HSE gives SrCaVO$_3$ (#13) (2 + 2 superlattice) (remark: not the ground state) a mass per unit volume of 4.715 g/cm³, an average nearest-neighbor distance of 2.290 angstrom, a cell parameter a of 8.028 angstrom, a b-axis length of 6.784 angstrom, a unit-cell edge length c of 5.861 angstrom and a cell angle beta (conventional cell) of 90.17 °.

r²SCAN+rVV10 with HSE06 band edges gives As vacancy in Cd2GeSiAs4 (I-4) a (+1/-1) defect level above the top of the valence band of 0.28 eV and a (+1/-1) defect level below the bottom of the conduction band of 0.73 eV.

r²SCAN predicts that the TiRe$_2$Al(100) surface (#225) has a surface energy γ of 2.33 J/m².

GGA-PBEsol predicts that ordered Mg$_{0.4}$Zn$_{0.6}$S$_{0.4}$Se$_{0.6}$ (#44) (-1% biaxial strain in the (010) plane) has an atomic volume of 22.2 Å3/atom.